Computed values

## α-aluminum oxide (R-3c), complex formed by Cl replacing O and N replacing O
r²SCAN results
remark: Cl_O–N_O(+4) may not be converged; the host may rearrange around Cl_O–N_O(+4)
metastable (4+/3+) CTL above the VBM: -0.18 eV

## wurtzite GaN (P63mc), Ca on Ga's site next to Li on Ga's site
HSE06 results
metastable (1−/2−) CTL above the VBM: 1.01 eV
metastable (1−/2−) CTL below the CBM: 2.19 eV

## cubic diamond (carbon), complex formed by substitutional P and substitutional Sn
r²SCAN results
remark: P_C–Sn_C(-1) may not be converged
metastable (0/1−) CTL above the VBM: 3.63 eV

## polar orthorhombic hafnia (Pca2_1), complex formed by Sr replacing Hf and Ta replacing Hf
HSE06 results
remark: some electrons of Sr_Hf–Ta_Hf(-4) may be the host's own
metastable (3−/4−) CTL above the VBM: 5.35 eV
metastable (3−/4−) CTL below the CBM: 0.73 eV